Simulation summary

Nb3FeCu in No. 69 | SOGGA | electronic density of states near the Fermi level (within about 0.2 eV): 1.215 states/eV per atom
brannerite-type MgV2O6 in C2/m, at 300 K | r2SCAN+rVV10 | cubic anharmonic force as a percentage of the harmonic force at classical thermal displacements: 15 | 100 × τ_4ph⁻¹/τ_total⁻¹ for heat-carrying modes: 11 | percentage of lattice thermal conductivity from wave-like tunnelling: 5
TiRh4In3 in No. 139, (101) slab, top layer half a plane of Rh, then In, Rh and Ti | r²SCAN | vacuum work function: 4.38 eV
LaCo4Al in No. 65 | r²SCAN | total magnetic moment per atom: 0.00 Bohr magnetons per atom
Y8BiSb3Te4 in No. 166 | r2SCAN+rVV10 | unscreened free-carrier plasma energy ħω_p: 4.35 eV | minimum principal-axis bare plasma energy ħω_p,min: 4.26 eV | lowest plasmon frequency: 1.33 eV | energy width of the transparent range above the plasmon: 0.02 eV | solar absorptance of an opaque sample: 58 % | T_lum (film thickness 10 nm): 51 %
BaCa2Al in P4/mmm | r²SCAN | real part of the dielectric function at 633 nm: -5.0 | ε_2 at 633 nm: 10
BaSrMnTe3 in Cmcm | r²SCAN | mean-field critical temperature: 127 K | Weiss temperature θ_W: -156 K | magnon bandwidth: 15 meV | maximum magnon velocity: 10 km/s
ordered Hf0.5Ti0.5Ag in No. 99 | WC | heat of formation: -0.11 eV atom⁻¹
rutile GeO2, Ge-vacancy-assisted migration of Ge-site Hf, charge state -4 | r²SCAN | migration energy along [1 1 0]: 3.24 eV | highest transition-state energy among solute hops: 3.02 eV | E_m in the (1 -1 0) plane (upper bound): 3.29 eV | E_m (3D, upper bound): 3.54 eV
CuTaPS5 in No. 2 | HSE | computed E_g (monolayer): 1.42 eV
Ag4Mn3V5S16 in No. 1 | r2SCAN+rVV10 | mass per unit volume: 4.37 g/cm3 | E_compound − E_competing phases: 1 meV/atom | cohesive energy: 4.31 eV atom⁻¹ | D(E_F): 0.31 per eV per atom
ZnNi5 in No. 65 | r²SCAN | total magnetic moment per atom: 0.45 Bohr magnetons per atom